Simulation summary

Formula  Symmetry  Functional  Result
CoPt8  I4/mmm, tetragonal  DFT-r2SCAN  net magnetization 0.37 T; spin polarization at E_F -16 %
ordered Pd3In1.5Ga0.5Hf  Cmmm, orthorhombic  DFT-PBEsol  polycrystalline P-wave velocity 4.136 km/s; polycrystalline transverse sound velocity 1.846 km/s; elastic Debye temperature θ_D 241.3 K
TaPd5Pt6  Immm  DFT-r2SCAN  C11 298 GPa; C12 193 GPa; C13 216 GPa; C22 302 GPa; C23 197 GPa; C33 295 GPa
BiAsO4  Pbcn, orthorhombic  evGW@r²SCAN  theoretical E_g 4.79 eV